Simulation summary

Q: What does r2SCAN+SOC give for monoclinic Br4 Ca1 Cl4 Sr3 (Cm) (remark: doubtful: it includes the strain energy of another functional's geometry)?
A: The mixing energy relative to SrClBr and CaClBr in the P21/m structure is 3.666 meV/atom.

Q: What does r2SCAN meta-GGA give for monoclinic Ge1 O6 Se2 (P21/c) (at 600 K)?
A: The median mean free path (MFP) of heat-conducting phonons is 26 nm, the median group speed of heat-conducting phonon modes is 2.8 km s⁻¹ and the median relaxation time of heat-carrying phonons is 8.3 ps.

Task: estimate the r2SCAN meta-GGA result for orthorhombic Mo5 Ta6 Zn1 (Immm).
Answer: average Ta Bader charge 0.60 e, average Mo Bader charge -0.62 e and average Zn Bader charge -0.50 e

Q: What does r2SCAN with HSE06 band edges give for Ga vacancy in SrLaGaO4 (I4mm) (in the growth that favours it most)?
A: The defect formation energy with E_F halfway between the VBM and CBM is 1.83 eV.